{"compound": "Ti3C", "space_group": "Immm", "method": "PBEsol", "cell volume V (Z = 2) [Å³]": 113.7}
{"compound": "ScAlB4", "space_group": "P6/mmm", "method": "r2SCAN+rVV10", "cell volume V [Å³]": 109.9, "number of formula units Z": 2}
{"compound": "rubidium titanium vanadium fluoride (Rb2TiVF6)", "space_group": "C2/m, #12", "method": "r2SCAN+U", "cell volume V [Å³]": 341.2, "number of formula units Z": 2, "volume per atom [Å³]": 17.06}
{"compound": "Mn5Ga3", "space_group": "Cmmm", "method": "r²SCAN", "cell volume V [Å³]": 227.4, "number of formula units Z": 2}